Li4RuH6 (R-3c) by r2SCAN → ΔE(VB1–VB2) 0.00 eV
AgCl₅Se (C2/c, No. 15) by r2SCAN+rVV10 → ΔE(VB1–VB2) 0.24 eV
Cd₂F₆Mg (P4₂/mnm, No. 136) by r2SCAN → ΔE(VB1–VB2) 0.00 eV
bismoclite (bismuth(III) oxychloride) by r2SCAN+rVV10 → ΔE(VB1–VB2) 0.00 eV